We ran DFT-r2SCAN on Ta51Ti49 glass (remark: a learned potential made the glass; some cells are partly ordered) and found that its vibrational specific heat (harmonic, T = 500 K) is 0.211 J/g·K and its vibrational specific heat (harmonic, T = 600 K) is 0.213 J/g·K.
We ran DFT-r2SCAN on B35Fe58W7 glass (remark: a learned potential made the glass) and found that its vibrational specific heat (harmonic, T = 500 K) is 0.465 J/g·K and its vibrational specific heat (harmonic, T = 600 K) is 0.477 J/g·K.